Computed values

With HSE06+D3, we obtain for orthorhombic AgHg2GaTe4 in Pmn21, #31 a unit cell volume of 499.7 Å³ and a number of formula units Z of 2. With r²SCAN+rVV10, we obtain for cubic SbBr4 in Fd-3m, #227 a conventional cell volume of 1378 Å³ and a number of atoms in the cell of 40. With GGA-PBEsol, we obtain for Ir4RhCu2 in Immm a unit cell volume of 186.2 Å³ and a number of formula units Z of 2. With r²SCAN, we obtain for tetragonal La2RhPt3Sn4 in P-4m2, #115 a volume of the unit cell of 225.2 Å³, a number of atoms in the cell of 10 and a volume per atom of 22.52 Å³. With optB88-vdW, we obtain for monoclinic WMoGeSi3 in Cm, #8 a volume of the unit cell of 172.2 Å³, a number of formula units Z of 2 and a volume per atom of 14.35 Å³. With r²SCAN+rVV10, we obtain for orthorhombic Y5BiTe4 in Immm, #71 a unit-cell volume of 587.2 Å³, a number of atoms in the cell of 20 and a volume per atom of 29.36 Å³. Calculations on monoclinic W6Mo in C2/m, #12 with EAM (force field) yield a unit-cell volume (14 atoms) of 222.1 Å³. Calculations on orthorhombic Sc5Sb in Cmmm, #65 with r²SCAN yield a conventional cell volume of 282.2 Å³ and a number of formula units Z of 2. Calculations on triclinic NiHf15O32 in P1, #1 with r²SCAN yield a conventional cell volume (Z = 1) of 534.7 Å³ and a volume per atom of 11.14 Å³. Calculations on hexagonal Ti9GeAs8 in P-6m2, #187 with r²SCAN+rVV10 yield a cell volume of 630.7 Å³, a number of atoms in the cell of 36 and a volume per atom of 17.52 Å³. With r²SCAN, we obtain for trigonal Rb6K12Tm5IrV12O48 in P-31m, #162 a volume of the conventional unit cell (Z = 1) of 1348 Å³. With r²SCAN, we obtain for TaMnAl in Cmcm a cell volume V of 359.8 Å³ and a number of formula units Z of 8.